Computed values

Within r²SCAN, antiperovskite Mg₃SbN is found to have a total moment μ_tot of 0.00 μB per formula unit.
La₂Ni₂In in No. 127 was studied in r²SCAN, where its total spin moment equals 0.00 μB per formula unit.
Within r²SCAN, MgIn₂Ge₂ in No. 164 is found to have a total magnetic moment of 0.00 μB per formula unit.
Na₂CoSi₄O₁₀ in No. 2 was studied in r2SCAN+U (remark: the magnetic order is undecided), where its total magnetic moment equals 3.00 μB per formula unit.
Within GGA-PBEsol, CrIn12 in Im-3 (remark: not the ground state) is found to have a magnetic moment of 3.48 μB/formula unit.
Within r²SCAN, Sr₃YTi₂O₉ in No. 164 is found to have a total magnetic moment of 1.00 μB per formula unit.
Within GGA-PBEsol, CeTaSbO in No. 129 (remark: another spin order may be lower) is found to have a total magnetization per formula unit of 0.66 Bohr magnetons.
CsTiF₄ in No. 123 was studied in HSE, where its total magnetic moment per formula unit equals 0.00 μB.